According to r2SCAN+D3(BJ), ScHI2 (Cmcm) has an atomic volume of 23.8 Å^3/atom.